Computed values

MACE-MPA-0 (machine-learned potential) predicts that Ti5Mo4Ir (P4/mmm) has a conventional cell volume of 156.6 Å³ and a number of formula units Z of 1. r²SCAN gives ScW4Al8 (I4/mmm) a cell volume V (Z = 2) of 440.7 Å³. optB86b-vdW predicts that 2H-molybdenum diselenide (P63/mmc) has a conventional cell volume of 123.1 Å³ and a number of formula units Z of 2. PBEsol predicts that W2Al (I4/mcm) has a cell volume of 181.3 Å³ and a number of atoms in the cell of 12. HSE06 gives Cu5FeO4 (C2) a volume of the conventional unit cell of 1103 Å³ and a number of atoms in the cell of 80. r²SCAN gives NbGeAs (P4/nmm) a unit cell volume (Z = 2) of 102.2 Å³ and a volume per atom of 17.03 Å³. r²SCAN gives CrHf2N4 (Pbam) a unit cell volume (Z = 2) of 149.7 Å³ and a volume per atom of 10.69 Å³. r²SCAN predicts that PmMgIr (P21/m) has a volume of the unit cell of 383.8 Å³ and a number of atoms in the cell of 18. PBEsol gives In5P3S3 (Pmm2) a unit cell volume of 288.5 Å³ and a number of atoms in the cell of 11. vdW-DF3-opt2 predicts that 1T-chromium ditelluride has a unit cell volume (Z = 1) of 75.42 Å³. r2SCAN+D3(BJ) predicts that SnW2S8 (P-3m1) has a cell volume (Z = 1) of 285.9 Å³. optB88-vdW predicts that WMoSe4 (P-6m2) has a cell volume V (6 atoms) of 128.0 Å³ and a volume per atom of 21.34 Å³. PBEsol predicts that monoclinic copper germanium sulfide has a cell volume of 430.2 Å³ and a number of formula units Z of 4. PBE0 gives Na2Ca3Si3O10 (C2/c) a volume of the unit cell of 953.3 Å³ and a number of atoms in the cell of 72. PBEsol predicts that cubic mercury telluride (F-43m) has a cell volume of 276.9 Å³ and a number of atoms in the cell of 8. PBEsol gives LiAgGa2Sn2Se8 (Imm2) a unit cell volume (Z = 2) of 661.4 Å³. r²SCAN gives Y5N3O3 (Pmm2) a volume of the unit cell of 221.1 Å³ and a number of formula units Z of 1. PBEsol predicts that NaBiS2 (sodium bismuth sulfide) (I41/amd) has a unit-cell volume (16 atoms) of 366.3 Å³. HSE06 predicts that Sr4Sb2O (I4mm) has a unit cell volume of 429.9 Å³ and a number of formula units Z of 2. MACE-MPA-0+D3(BJ) (machine-learned potential) predicts that BiAlO3 (R-3c) has a unit cell volume (hexagonal axes) of 328.0 Å³ and a number of atoms in the cell of 30. SevenNet-0 (machine-learned potential) predicts that InAlN2 (P3m1) has a unit cell volume of 53.21 Å³, a number of formula units Z of 1 and a volume per atom of 13.30 Å³. r²SCAN gives Ir3Ge (I4/mcm) a unit cell volume (16 atoms) of 228.3 Å³. OFR2 predicts that chalcopyrite ZnSiP2 (I-42d) has a volume of the unit cell (Z = 4) of 299.8 Å³. r²SCAN predicts that BaRhNp2S4 (Cmcm) has a unit cell volume of 759.7 Å³, a number of formula units Z of 4 and a volume per atom of 23.74 Å³. r²SCAN gives Cs3CuRhO5 (C2/m) a cell volume V of 981.2 Å³ and a number of formula units Z of 4. r²SCAN predicts that Na3BO3 (sodium orthoborate) (Cmcm) has a unit-cell volume of 328.2 Å³ and a number of formula units Z of 4. r²SCAN predicts that TiGe2 (P6222) has a conventional cell volume (Z = 3) of 142.0 Å³ and a volume per atom of 15.78 Å³. MACE-MPA-0+D3(BJ) (machine-learned potential) gives BaSnO3 (barium stannate) (C2/c) a volume of the unit cell (40 atoms) of 678.5 Å³ and a volume per atom of 16.96 Å³. PBEsol predicts that Fe5PdPt6 (Immm) has a unit cell volume of 328.4 Å³ and a number of atoms in the cell of 24. PBEsol predicts that Ni4GeSi3 (R3) has a cell volume (hexagonal axes) of 277.0 Å³ and a number of atoms in the cell of 24. HSE06 predicts that LaP7 (P21/c) has a volume of the unit cell of 649.3 Å³ and a number of atoms in the cell of 32. PBE gives Hf3Rh2Si3 (Cmcm) a unit-cell volume (Z = 4) of 523.8 Å³ and a volume per atom of 16.37 Å³.